Simulation summary

Calculations on monoclinic W<sub>3</sub>Mo<sub>5</sub> (space group C2, #5) with EAM (force field) yield a unit cell volume (16 atoms) of 252.3 Å³.